First-principles data

compound, space group, case, method, remark, result
Sb2Te3, P-3m1, -, r²SCAN+SOC, "The undoped crystal's own electrons and holes change the coefficient by 10 μV/K or more up to 10¹⁸ per cm³ at 300 K, up to 10¹⁹ at 600 K and up to 10²⁰ at 900 K, and the second set's often at heavier doping and lower temperature too. Those values hang on the gap, and on giving electrons and holes the same relaxation time. r2SCAN usually makes a gap too narrow. HSE06 gives these bands a gap of 0.16 eV", carrier concentration n = p in the undoped material at 300 K 4.1e+17 cm^-3; carrier concentration n = p in the undoped material at 600 K 4.4e+18 cm^-3; carrier concentration n = p in the undoped material at 900 K 1.8e+19 cm^-3
orthorhombic AuGe8Y4, Pmm2, -, r²SCAN, -, imaginary part of the interband dielectric function at 3 eV 14; imaginary part of the interband dielectric function at 5 eV 9.7
monoclinic La3N6PaSr2, C2/m, -, r²SCAN shifted to the HSE06 gap, -, calculated absorption onset relative to the band gap 0.21 eV; direct optical absorption onset E_onset at 10 μm⁻¹ 2.16 eV; optical absorption coefficient for vertical transitions at a wavelength of 589 nm 8.1 per μm; photovoltaic efficiency limit of a 0.5 μm film from direct optical transitions 22.9 %
orthorhombic IrMn2, Cmcm, -, r²SCAN, -, "relative change in magnetic moment per unit volumetric strain, (dM/M)/(dV/V) 0.81; bulk modulus under hydrostatic loading 157 GPa"
rhombohedral MnO6Ti2Zn, R3, -, r²SCAN+U, -, isochoric specific heat capacity (298 K) 0.612 J/(g K)
tetragonal CrTiV2, P4/mmm, -, r²SCAN, -, principal EFG component V_zz at the Ti site -0.12 ×10²¹ V/m²; η of the EFG at Ti 0.00; Ti quadrupolar coupling magnitude 0.714 MHz; maximum titanium nuclear quadrupole resonance (NQR) frequency 0.153 MHz; principal EFG component V_zz at the V site 0.61 ×10²¹ V/m²; η of the EFG at V 0.00
tetragonal FeO6TaTi, P4_2nm, -, r²SCAN+U, -, mean atomic volume 10.9 Å³/atom
tetragonal NiPt2Ru3, P4/mmm, "(100) plane strained biaxially by +1.5%, remaining dimensions unchanged", r²SCAN, -, lowest zone-center optical phonon frequency (negative if imaginary) 81.59 1/cm
NbNiB2, Pnma, -, r²SCAN, -, coefficient of thermal expansion (CTE) in the a direction at 300 K 9.1 ppm/°C; α_b (300 K) 3.2 ppm/°C; linear thermal expansion coefficient along the c axis at 300 K 7.2 ppm/°C
"amorphous La–Si–O (18.2 at.% La, 18.2 at.% Si and 63.6 at.% O)", -, "C interstitial, site-to-site average", HSE, this method failed its lab check; a learned potential made the glass, E(0/-1) - E_VBM 3.51 eV; E_CBM - E(0/-1) 2.32 eV; E(-1/-2) - E_VBM 3.85 eV; E_CBM - E(-1/-2) 1.98 eV; E(-2/-3) - E_VBM 4.65 eV; E_CBM - E(-2/-3) 1.19 eV
LuWN3, P21/m, -, GGA-PBEsol, -, mean atomic volume 14.7 Å³/atom
"CdBr2(0001) [4H polytype]/BeTe(110) heterojunction, coincidence cell 3", -, -, r²SCAN+rVV10 with HSE06 band edges, -, valence band offset (film relative to the substrate) -2.39 eV; conduction band offset (film relative to the substrate) -0.882 eV
triclinic C4H5IN2O, P-1, under 8 GPa pressure, r²SCAN+D3(BJ), -, hole eff. mass (directional harmonic avg.) 2.554 m₀
rhombohedral Na4Te8UY3, R-3m, -, r²SCAN+rVV10, -, spacing between the uppermost valence band and the next one of like spin 0.00 eV
monoclinic C14H8Cl4K2O5, C2/c, -, HSE, -, calculated E_g^dir 4.82 eV; calculated E_gap with SO coupling 4.65 eV
orthorhombic Ba2O3Sr, Immm, -, r²SCAN+SOC, -, valence-band spin splitting 0.00 meV; α (VB spin splitting) 0.00 eV Å; CB spin splitting 0.00 meV; coefficient α of the linear-in-k spin splitting in the conduction band 0.00 eV Å
tetragonal Al2S2Se (101), I4_1md, "terminated by a half layer of Al over Se and, on the other side, terminated by a half layer of Al over 3 S", r²SCAN+rVV10, -, average surface energy of the two slab faces 0.71 J m⁻²; mean tensile surface stress τ (in-plane average) -0.4 N/m
C22H12S2, P21, +3% shear strain between [010] and [100], PBEsol+D3, "doubtful: the cells may differ in a second way, such as a distortion that only some of them made, so their differences needn't come from the stated change", CBM effective mass 1.98 m₀
NiAl(110) on a baddeleyite-structured HfO2(−111) substrate, -, -, r²SCAN+rVV10 with HSE06 band edges, -, φ_Bn 1.95 eV
Cu2HgSiTe2Se2, C2, temperature: 500, r²SCAN+rVV10, -, "phonon thermal conductivity κ_ph in the direction where it is highest, from the Boltzmann equation with r2SCAN at 500 K 0.97 W/mK; isotopically pure average lattice thermal conductivity at 500 K (r2SCAN, BTE) 0.88 W/mK; four-phonon contribution to the total scattering rate of heat-carrying phonons at 500 K (BTE, r2SCAN) 31.6 %; phonon MFP at 50% of cumulative κ_L at 500 K from the Boltzmann transport equation with r2SCAN 28.1 nm; lattice contribution to the thermal conductivity along a at 500 K (Boltzmann transport, r2SCAN functional) 0.80 W/mK; lattice contribution to the thermal conductivity along b at 500 K (Boltzmann transport, r2SCAN meta-GGA) 0.97 W/mK"
tetragonal La8Sn5Te, I-4, -, r²SCAN, -, Fermi-level DOS projected onto La 5d orbitals (per eV per La atom) 1.00; Fermi-level DOS projected onto La 4f orbitals (per eV per La atom) 0.074; Fermi-level DOS projected onto Sn 5s orbitals (per eV per Sn atom) 0.008; Fermi-level DOS projected onto Sn 5p orbitals (per eV per Sn atom) 0.12; Fermi-level DOS projected onto Te 5s orbitals (per eV per Te atom) 0.008; Fermi-level DOS projected onto Te 5p orbitals (per eV per Te atom) 0.049
orthorhombic F4FeRb, Pmmn, -, r²SCAN+U, -, maximum local magnetic moment 4.02 μ_B; magnetisation μ_0M 0.00 T; energy gain of the FM state over the most stable alternative spin configuration -83 meV per magnetic atom
orthorhombic Pd3Se8Ta2, Pbam, Ta vacancy, HSE, -, E(+1/0) - E_VBM 0.64 eV; E_CBM - E(+1/0) 0.60 eV; E(0/-1) - E_VBM 0.81 eV; E_CBM - E(0/-1) 0.43 eV
orthorhombic TiW, Amm2, -, r²SCAN, -, high-frequency edge of the phonon DOS 297 1/cm; average phonon frequency 175 1/cm; T_D derived from the average phonon frequency 336 K; largest phonon band gap 0 1/cm; energy of zero-point lattice vibrations 32.5 meV atom⁻¹; isochoric specific heat capacity (298 K) 0.202 J/(g K)
triclinic C12H24CuN10O8, P-1, -, r²SCAN+rVV10, -, spin splitting between the valence band edges 0.15 eV; E_CBM(opposite spin) − E_CBM 0.79 eV
orthorhombic AsCaMgSbSr, Cmc2_1, -, r²SCAN+rVV10, -, 5s orbital population per Sb atom (occupied states) 1.8; occupied Sb 5s band centre relative to the VBM -8.48 eV; 5p orbital population per Sb atom (occupied states) 5.0; occupied Sb 5p band centre relative to the VBM -1.49 eV; 4s orbital population per As atom (occupied states) 1.8; occupied As 4s band centre relative to the VBM -9.83 eV
monoclinic Ge3PbSi3Sn, Pm, "(001) plane strained biaxially by +2%, remaining dimensions unchanged", PET-OMAD-S (machine-learned potential), -, lowest zone-center optical phonon frequency (negative if imaginary) 43.15 1/cm
orthorhombic La2N3OTa, Immm, -, r²SCAN shifted to the HSE06 gap, -, calculated absorption onset relative to the band gap 0.65 eV; direct optical absorption onset E_onset at 10 μm⁻¹ 2.63 eV; optical absorption coefficient for vertical transitions at a wavelength of 589 nm 4.0 per μm; photovoltaic efficiency limit of a 0.5 μm film from direct optical transitions 17.9 %
monoclinic CdO7P2Tl2, C2/c, -, r²SCAN, -, average Bader volume per Tl atom 26.5 Å³; average Bader volume per Cd atom 14.3 Å³; average Bader volume per P atom 2.8 Å³; average Bader volume per O atom 14.7 Å³
orthorhombic Cs2LiO4P, Cmc2_1, -, r²SCAN, -, principal EFG component V_zz at the Li site 0.169 ×10²¹ V/m²; η of the EFG at Li 0.51; Li quadrupolar coupling magnitude 0.163 MHz; maximum lithium nuclear quadrupole resonance (NQR) frequency 0.085 MHz; principal EFG component V_zz at the P site 0.59 ×10²¹ V/m²; η of the EFG at P 0.00
rhombohedral Cu2SrZn, R3m, -, r²SCAN, -, smallest copper–copper separation d_min 2.46 angstrom; shortest Cu–Zn bond length 2.48 angstrom; shortest Sr–Zn bond length 3.04 angstrom
tetragonal Ca4OP2, I4/mmm, -, r²SCAN, -, CBM effective mass 0.34 m₀